Task: estimate the r2SCAN result for the (101) surface of Ti3Mn2In (P4/mmm) (ending in half a plane of TiIn over Ti).
Answer: direction-averaged surface stress (tensile positive) 2.2 N/m

Q: What does r2SCAN give for Y2Sc3 (R-3m)?
A: The net spin moment is 0.59 Bohr magnetons per atom.

Q: What does r2SCAN give for B3 ZnO (remark: signs depend on the cell's orientation)?
A: The piezoelectric charge constant (d14) is 12.8 pC/N.

Q: What does r2SCAN+U give for NiSnF6 (R-3)?
A: The Curie-Weiss temperature θCW is -6.5 K.

Q: What does r2SCAN give for Sr6(BP4O16)(PO4) (I-4c2)?
A: The shear modulus is 36.1 GPa, the Young's modulus E is 93.1 GPa, the transverse contraction ratio is 0.29, the mass per unit volume is 3.69 g cm⁻³, the bulk modulus of elasticity is 73.8 GPa and the universal anisotropic index is 0.10.
As measured, it has a density of 3.683 g/cm³ (tetragonal, X-ray density).

Task: estimate the r2SCAN result for a (1 0 0)-oriented HfS2 surface (P2_1/m) (top layer 2 S, then Hf, from the bulk band edges).
Answer: E_vac − E_CBM 4.72 eV

Q: What does r2SCAN+U give for AgCu4Ta3O12 (P-1)?
A: The bulk elastic modulus is 208 GPa.

Task: estimate the r2SCAN result for AuZnIn4 (P4/mmm) (remark: metallic, and in good metals electrons carry most of the heat).
Answer: bulk-to-shear modulus ratio 2.83, longitudinal wave speed cL 3.17 km s⁻¹, shear sound velocity 1.55 km s⁻¹, average elastic wave velocity vm 1.74 km s⁻¹, Debye temperature 181 K and amorphous limit of the lattice thermal conductivity 0.43 W/(m·K)

Q: What does r2SCAN+rVV10 give for Cu2HgSnTe3Se (Cm)?
A: The bulk-to-shear modulus ratio is 2.68, the longitudinal wave speed cL is 3.49 km s⁻¹, the shear sound velocity is 1.74 km s⁻¹, the average elastic wave velocity vm is 1.96 km s⁻¹, the Debye temperature is 191 K and the amorphous limit of the lattice thermal conductivity is 0.42 W/(m·K).

Task: estimate the r2SCAN result for Fe2Pd7 (Fmmm) (magnetic moments reversed on every other (110) plane).
Answer: net spin moment 0.00 Bohr magnetons per atom

Q: What does r2SCAN give for gamma-Nb4N3?
A: The λep is 0.88, the share of the total EPC constant due to the three lowest-frequency phonon branches is 37 %, the superconducting critical temperature Tc is 10 K, the anisotropic Tc is 15 K, the McMillan Tc is 11 K and the critical temperature Tc estimated with the Allen–Dynes equation is 12 K.
Experiment gives Nb4N3 (tetragonal, I4/mmm) a superconducting temperature of 7.2 K.

Q: What does HSE06 give for Au6Sn5 (C2/c) (-0.75% biaxial strain in the (001) plane)?
A: The density of states within about 0.4 eV of the Fermi energy is 0.318 states/eV per atom, the energy relative to the unstrained structure is 0.052 meV per atom and the mean biaxial stress (tension positive) is -0.171 GPa.

Q: What does PBEsol+D3 give for Cs2BaCl4 (I4/mmm)?
A: The calculated band gap is 4.77 eV.

Q: What does r2SCAN+U give for Sr3LaMn2Ti2O12 (R-3m)?
A: The occupation n_3d per Ti atom is 1.9, the centroid of the occupied Ti 3d PDOS (E_VBM = 0) is -4.45 eV, the occupation n_2p per O atom is 5.0 and the centroid of the occupied O 2p PDOS (E_VBM = 0) is -3.40 eV.

Task: estimate the rev-vdW-DF2 result for TiReS4 (P-3m1).
Answer: unit-cell parameter a 3.293 Å, length of lattice vector c 23.57 Å, mass per unit volume 5.436 g cm⁻³, mean NN distance 2.412 Å, shortest Ti–neighbor distance in the first coordination shell 2.416 Å and longest Ti–neighbour distance in the first coordination sphere 2.442 Å

Q: What does r2SCAN+D4 give for C12H18Cd2Cl4N6Te2 (P-1) (remark: doubtful: it includes the strain energy of another functional's geometry)?
A: The E_form is -0.24 eV/atom.

Task: estimate the r2SCAN result for Sr2CrO5 (C2/m) (remark: elastically unstable).
Answer: elastic tensor component C46 -30.5 GPa

Task: estimate the r2SCAN and r2SCAN+rVV10 result for BaAgAuSnSe4 (C2).
Answer: static dielectric constant ε0 12.4

Q: What does r2SCAN+rVV10 give for NaInPu2Cl8 (P2/m)?
A: The me* along b is 33 m₀.

Q: What does r2SCAN give for Al2B4PAs5 (Cm)?
A: The me* is 0.30 m₀.

Task: estimate the HSE06 result for the (1 1 0) surface of Sc2VO4(AsO4) (I-4m2) (top layer 2 O, then ScV, from the bulk band edges).
Answer: surface ionization energy 9.14 eV

Task: estimate the MS2 result for ZrAgZn2 (F-43m).
Answer: density of states within about 0.2 eV of the Fermi energy 0.357 states/eV per atom and ⟨vF⟩ 6.512 10⁵ m/s

Task: estimate the r2SCAN result for TlCuPuS3 (Cmcm).
Answer: E_form -1.20 eV/atom

Q: What does r2SCAN give for LiCa3SbO6 (R-3c)?
A: The band gap pressure coefficient is 65.6 meV/GPa, the calculated derivative of the band gap with respect to ln V is -6.52 eV, the calculated V(∂Eg^dir/∂V) is -6.87 eV and the bulk modulus of elasticity is 99.5 GPa.

Task: estimate the r2SCAN result for InMoSbO6 (P4_2nm).
Answer: first-neighbor distance r(Sb–O) 1.99 Å, first-neighbor distance r(Mo–O) 2.01 Å and first-neighbor distance r(In–O) 2.12 Å

Task: estimate the PBEsol result for Hf5Ni (P4/mmm) (cell parameters taken from Hf5Pd) (remark: without LO-TO splitting).
Answer: highest optical phonon frequency at Γ 137 1/cm

Q: What does r2SCAN+U give for ScIn2CrO6 (R3)?
A: The energy above hull (E_hull) is 54 meV per atom and the mass per unit volume is 6.03 g cm⁻³.

Task: estimate the r2SCAN+U shifted to the HSE06 gap result for Fr2RbCoF6 (Immm).
Answer: direct absorption edge (α = 10 μm⁻¹) 5.25 eV, absorption coefficient at 589 nm from direct transitions 0.00 per μm and ideal solar cell efficiency for a 0.5 μm thick absorber with direct absorption only 0.0 %

Task: estimate the r2SCAN result for Mg5Pd2Pt (Pbam).
Answer: ωp 5.23 eV, root-mean-square Fermi velocity 7.89 ×10⁵ m/s, figure of merit ρ0λ 14.8 ×10⁻¹⁶ Ω m², lowest plasma frequency ωp 5.04 eV, largest principal plasma frequency 5.56 eV and resistivity–mean free path product along the best axis 13.6 ×10⁻¹⁶ Ω m²

Task: estimate the r2SCAN+rVV10 shifted to the HSE06 gap result for Cs3AgCd2Br8 (P-3m1).
Answer: long-wavelength limit of the optical refractive index n∞ 1.81, high-frequency dielectric constant ε∞ 3.28, real part of the complex refractive index at 589 nm 1.86, birefringence Δn at long wavelengths 0.046, optical birefringence at 589 nm 0.044 and Abbe number (νd) 22

Task: estimate the r2SCAN result for Pt2Ge (Pnma).
Answer: mean atoms-in-molecules (AIM) charge on Pt -0.39 e and mean atoms-in-molecules (AIM) charge on Ge 0.77 e

Q: What does r2SCAN give for Sr2Zr3O8 (C2/m)?
A: The hole effective mass along [010] is 1.8 m₀, the hole effective mass at 25° from the a axis is 3.2 m₀ and the effective mass of holes at 25° to the ab-plane normal is 5.5 m₀.